Simulation summary

Calculations on SrMgRuGa2 (P4/mmm) with r2SCAN yield a Ga-site Vzz of -19.7 ×10²¹ V/m², an asymmetry parameter η of the Ga EFG tensor of 0.37, an unsigned quadrupole coupling constant (QCC) of Ga of 81.6 MHz and a highest ν_NQR(Ga) of 41.8 MHz.

Calculations on NiSi64 (P-43m) with r2SCAN yield a Ni-site Vzz of 0.00 ×10²¹ V/m².

Calculations on Y2Ni4ZnSi3 (P-4m2) with r2SCAN yield an Y-site Vzz of 2.81 ×10²¹ V/m², an asymmetry parameter η of the Y EFG tensor of 0.28, a Zn-site Vzz of -0.35 ×10²¹ V/m², an asymmetry parameter η of the Zn EFG tensor of 0.00, an unsigned quadrupole coupling constant (QCC) of Zn of 1.04 MHz and a highest ν_NQR(Zn) of 0.311 MHz.

With r2SCAN, we obtain for Ti2RuRh9 (P4/mmm) a Ti-site Vzz of -0.09 ×10²¹ V/m², an asymmetry parameter η of the Ti EFG tensor of 0.00, an unsigned quadrupole coupling constant (QCC) of Ti of 0.512 MHz, a highest ν_NQR(Ti) of 0.110 MHz, a Ru-site Vzz of -0.29 ×10²¹ V/m² and an asymmetry parameter η of the Ru EFG tensor of 0.00.